DFT results

Calculations on electrons in LiTiO(PO4) (Pnma) with HSE06 + spin-orbit coupling (remark: The electrons are so heavy that they may hop rather than move in bands, which the calculation assumes) yield a maximum PF/τ at room temperature of 8.3 ×10¹⁰ W/(m K² s), a maximum PF/τ at 600 K of 11 ×10¹⁰ W/(m K² s) and a maximum PF/τ at 900 K of 13 ×10¹⁰ W/(m K² s).

Calculations on electron carriers in rock-salt cadmium selenide with r2SCAN + spin-orbit coupling (remark: The undoped crystal's own electrons and holes change the coefficient by 10 μV/K or more up to 10¹⁹ per cm³ at 300 K, up to 10²⁰ at 600 K and up to 10²⁰ at 900 K, and the second set's often at heavier doping and lower temperature too. Those values, of which some even have their sign reversed, hang on the overlap, and on giving electrons and holes the same relaxation time. r2SCAN can close a real gap. HSE06 gives these bands a gap of 0.27 eV) yield a maximum PF/τ at room temperature of 4.4 ×10¹⁰ W/(m K² s), a maximum PF/τ at 600 K of 12 ×10¹⁰ W/(m K² s) and a maximum PF/τ at 900 K of 23 ×10¹⁰ W/(m K² s).

With HSE06 + spin-orbit coupling, we obtain for valence-band holes in bismuth copper oxytelluride (P4/nmm) a maximum PF/τ at room temperature of 27 ×10¹⁰ W/(m K² s), a maximum PF/τ at 600 K of 61 ×10¹⁰ W/(m K² s) and a maximum PF/τ at 900 K of 83 ×10¹⁰ W/(m K² s).

With HSE06 + spin-orbit coupling, we obtain for electrons in BaBiAlS4 (P21/m) a maximum PF/τ at room temperature of 14 ×10¹⁰ W/(m K² s) and a maximum PF/τ at 600 K of 16 ×10¹⁰ W/(m K² s).

With r2SCAN + spin-orbit coupling, we obtain for electron carriers in In2CuAgSe4 (I-42m) (remark: The undoped crystal's own electrons and holes change the coefficient by 10 μV/K or more up to 10¹⁸ per cm³ at 300 K, up to 10¹⁹ at 600 K and up to 10¹⁹ at 900 K, and the second set's often at heavier doping and lower temperature too. Those values hang on the gap, and on giving electrons and holes the same relaxation time. r2SCAN usually makes a gap too narrow. HSE06 gives these bands a gap of 0.59 eV) a maximum PF/τ at room temperature of 0.62 ×10¹⁰ W/(m K² s), a maximum PF/τ at 600 K of 2.7 ×10¹⁰ W/(m K² s) and a maximum PF/τ at 900 K of 6.9 ×10¹⁰ W/(m K² s).

With HSE06 + spin-orbit coupling, we obtain for valence-band holes in ordered Sn0.8Ge0.2Te (I4) a maximum PF/τ at room temperature of 22 ×10¹⁰ W/(m K² s), a maximum PF/τ at 600 K of 65 ×10¹⁰ W/(m K² s) and a maximum PF/τ at 900 K of 110 ×10¹⁰ W/(m K² s).

Calculations on valence-band holes in TiScSbO6 (P-31c) with HSE06 + spin-orbit coupling yield a maximum PF/τ at room temperature of 21 ×10¹⁰ W/(m K² s), a maximum PF/τ at 600 K of 40 ×10¹⁰ W/(m K² s) and a maximum PF/τ at 900 K of 45 ×10¹⁰ W/(m K² s).

Calculations on electron carriers in La2SrO4 (Fd-3m) with r2SCAN + spin-orbit coupling yield a peak relaxation-time-normalized power factor at room temperature with S at least 100 μV K⁻¹ in absolute value of 5.8 ×10¹⁰ W/(m K² s).

Calculations on electron carriers in tetragonal yttrium oxyfluoride (P4/nmm) with r2SCAN + spin-orbit coupling yield a maximum PF/τ at room temperature of 18 ×10¹⁰ W/(m K² s), a maximum PF/τ at 600 K of 51 ×10¹⁰ W/(m K² s) and a maximum PF/τ at 900 K of 74 ×10¹⁰ W/(m K² s).

Calculations on valence-band holes in Zn2Ge2As3P (C2) with HSE06 + spin-orbit coupling yield a peak relaxation-time-normalized power factor at room temperature with S at least 100 μV K⁻¹ in absolute value of 7.2 ×10¹⁰ W/(m K² s) and a peak relaxation-time-normalized power factor at 600 K with S at least 100 μV K⁻¹ in absolute value of 29 ×10¹⁰ W/(m K² s).

With r2SCAN + spin-orbit coupling, we obtain for electron carriers in In2Zn5Ba3O11 (F-43m) a maximum PF/τ at room temperature of 2.2 ×10¹⁰ W/(m K² s), a maximum PF/τ at 600 K of 6.0 ×10¹⁰ W/(m K² s) and a maximum PF/τ at 900 K of 11 ×10¹⁰ W/(m K² s).

With HSE06 + spin-orbit coupling, we obtain for electron carriers in PdK4P2S8 (P-1) a maximum PF/τ at room temperature of 7.0 ×10¹⁰ W/(m K² s), a maximum PF/τ at 600 K of 7.9 ×10¹⁰ W/(m K² s) and a maximum PF/τ at 900 K of 6.8 ×10¹⁰ W/(m K² s).

With HSE06 + spin-orbit coupling, we obtain for electron carriers in InAgSeS (Cc) a maximum PF/τ at room temperature of 1.4 ×10¹⁰ W/(m K² s), a maximum PF/τ at 600 K of 3.9 ×10¹⁰ W/(m K² s) and a maximum PF/τ at 900 K of 7.1 ×10¹⁰ W/(m K² s).

With r2SCAN + spin-orbit coupling, we obtain for valence-band holes in TeSe (P1) (remark: The undoped crystal's own electrons and holes change the coefficient by 10 μV/K or more up to 10¹⁸ per cm³ at 600 K and up to 10¹⁹ at 900 K, and the second set's often at heavier doping and lower temperature too. Those values hang on the gap, and on giving electrons and holes the same relaxation time. r2SCAN usually makes a gap too narrow. HSE06 gives these bands a gap of 0.86 eV) a peak relaxation-time-normalized power factor at room temperature with S at least 100 μV K⁻¹ in absolute value of 27 ×10¹⁰ W/(m K² s).

Calculations on holes in Cu2CdGeS4 (I-42m) with r2SCAN + spin-orbit coupling (remark: The undoped crystal's own electrons and holes change the coefficient by 10 μV/K or more up to 10¹⁹ per cm³ at 900 K, and the second set's often at heavier doping and lower temperature too. Those values hang on the gap, and on giving electrons and holes the same relaxation time. r2SCAN usually makes a gap too narrow. HSE06 gives these bands a gap of 1.60 eV) yield a maximum PF/τ at room temperature of 18 ×10¹⁰ W/(m K² s), a maximum PF/τ at 600 K of 49 ×10¹⁰ W/(m K² s) and a maximum PF/τ at 900 K of 76 ×10¹⁰ W/(m K² s).

Calculations on electron carriers in high-temperature germanium diselenide with HSE yield a maximum PF/τ at room temperature of 6.9 ×10¹⁰ W/(m K² s), a maximum PF/τ at 600 K of 11 ×10¹⁰ W/(m K² s) and a maximum PF/τ at 900 K of 13 ×10¹⁰ W/(m K² s).

Calculations on valence-band holes in corundum-type indium oxide with HSE06 + spin-orbit coupling yield a maximum PF/τ at room temperature of 38 ×10¹⁰ W/(m K² s), a maximum PF/τ at 600 K of 49 ×10¹⁰ W/(m K² s) and a maximum PF/τ at 900 K of 54 ×10¹⁰ W/(m K² s).

Calculations on valence-band holes in CuDyOSe (P4/nmm) with r2SCAN + spin-orbit coupling yield a maximum PF/τ at room temperature of 10 ×10¹⁰ W/(m K² s), a maximum PF/τ at 600 K of 27 ×10¹⁰ W/(m K² s) and a maximum PF/τ at 900 K of 40 ×10¹⁰ W/(m K² s).

With r2SCAN + spin-orbit coupling, we obtain for holes in wurtzite ZnS (P63mc) a peak relaxation-time-normalized power factor at room temperature with S at least 100 μV K⁻¹ in absolute value of 10 ×10¹⁰ W/(m K² s).

With r2SCAN + spin-orbit coupling, we obtain for valence-band holes in sodium tetrachlorogallate (P2_12_12_1) (remark: The holes are so heavy that they may hop rather than move in bands, which the calculation assumes) a maximum PF/τ at room temperature of 5.5 ×10¹⁰ W/(m K² s) and a maximum PF/τ at 600 K of 7.0 ×10¹⁰ W/(m K² s).

With r2SCAN + spin-orbit coupling, we obtain for electrons in TaPtAl (F-43m) (remark: The undoped crystal's own electrons and holes change the coefficient by 10 μV/K or more up to 10¹⁹ per cm³ at 900 K, and the second set's often at heavier doping and lower temperature too. Those values hang on the gap, and on giving electrons and holes the same relaxation time. HSE06 gives these bands a gap of 1.12 eV) a maximum PF/τ at room temperature of 7.1 ×10¹⁰ W/(m K² s), a maximum PF/τ at 600 K of 19 ×10¹⁰ W/(m K² s) and a maximum PF/τ at 900 K of 33 ×10¹⁰ W/(m K² s).

With r2SCAN + spin-orbit coupling, we obtain for electron carriers in Fe3Mg4Ca4H22 (P-43m) a peak relaxation-time-normalized power factor at room temperature with S at least 100 μV K⁻¹ in absolute value of 4.1 ×10¹⁰ W/(m K² s).

Calculations on electron carriers in CaB4O6F2 (P-1) with HSE06 + spin-orbit coupling yield a maximum PF/τ at room temperature of 3.5 ×10¹⁰ W/(m K² s), a maximum PF/τ at 600 K of 9.6 ×10¹⁰ W/(m K² s) and a maximum PF/τ at 900 K of 18 ×10¹⁰ W/(m K² s).

With HSE06 + spin-orbit coupling, we obtain for electron carriers in Ag2Y2TeSe3 (Cm) a maximum PF/τ at room temperature of 7.0 ×10¹⁰ W/(m K² s), a maximum PF/τ at 600 K of 24 ×10¹⁰ W/(m K² s) and a maximum PF/τ at 900 K of 47 ×10¹⁰ W/(m K² s).

Calculations on electron carriers in PdBi2CaO6 (R3) with HSE06 + spin-orbit coupling yield a maximum PF/τ at room temperature of 11 ×10¹⁰ W/(m K² s), a maximum PF/τ at 600 K of 26 ×10¹⁰ W/(m K² s) and a maximum PF/τ at 900 K of 35 ×10¹⁰ W/(m K² s).

With r2SCAN + spin-orbit coupling, we obtain for electrons in BaTe2 (I4/mcm) (remark: The undoped crystal's own electrons and holes change the coefficient by 10 μV/K or more up to 10¹⁸ per cm³ at 600 K and up to 10¹⁹ at 900 K, and the second set's often at heavier doping and lower temperature too. Those values hang on the gap, and on giving electrons and holes the same relaxation time. r2SCAN usually makes a gap too narrow. HSE06 gives these bands a gap of 1.06 eV) a peak relaxation-time-normalized power factor at room temperature with S at least 100 μV K⁻¹ in absolute value of 29 ×10¹⁰ W/(m K² s).

With HSE06 + spin-orbit coupling, we obtain for electron carriers in WMg3O6 (P2_1/c) a maximum PF/τ at room temperature of 11 ×10¹⁰ W/(m K² s), a maximum PF/τ at 600 K of 18 ×10¹⁰ W/(m K² s) and a maximum PF/τ at 900 K of 19 ×10¹⁰ W/(m K² s).

Calculations on valence-band holes in MgSr2AsP (Cmc2_1) with HSE06 + spin-orbit coupling yield a maximum PF/τ at room temperature of 4.5 ×10¹⁰ W/(m K² s), a maximum PF/τ at 600 K of 15 ×10¹⁰ W/(m K² s) and a maximum PF/τ at 900 K of 27 ×10¹⁰ W/(m K² s).

Calculations on electron carriers in AlPd2Zr2Sb (I-42d) with r2SCAN + spin-orbit coupling (remark: The undoped crystal's own electrons and holes change the coefficient by 10 μV/K or more up to 10¹⁸ per cm³ at 600 K and up to 10¹⁹ at 900 K, and the second set's often at heavier doping and lower temperature too. Those values hang on the gap, and on giving electrons and holes the same relaxation time. HSE06 gives these bands a gap of 0.79 eV) yield a maximum PF/τ at room temperature of 13 ×10¹⁰ W/(m K² s), a maximum PF/τ at 600 K of 33 ×10¹⁰ W/(m K² s) and a maximum PF/τ at 900 K of 54 ×10¹⁰ W/(m K² s).

With r2SCAN + spin-orbit coupling, we obtain for valence-band holes in ordered Cd0.75Zn0.25Te (I-42m) a maximum PF/τ at room temperature of 5.7 ×10¹⁰ W/(m K² s), a maximum PF/τ at 600 K of 16 ×10¹⁰ W/(m K² s) and a maximum PF/τ at 900 K of 31 ×10¹⁰ W/(m K² s).

With HSE06 + spin-orbit coupling, we obtain for electron carriers in SnMg2SiP4 (I-4) a peak relaxation-time-normalized power factor at room temperature with S at least 100 μV K⁻¹ in absolute value of 7.7 ×10¹⁰ W/(m K² s) and a peak relaxation-time-normalized power factor at 600 K with S at least 100 μV K⁻¹ in absolute value of 28 ×10¹⁰ W/(m K² s).

Calculations on electrons in Mg2SnGeN4 (Pmn21) with HSE06 + spin-orbit coupling yield a maximum PF/τ at room temperature of 1.9 ×10¹⁰ W/(m K² s), a maximum PF/τ at 600 K of 5.3 ×10¹⁰ W/(m K² s) and a maximum PF/τ at 900 K of 9.5 ×10¹⁰ W/(m K² s).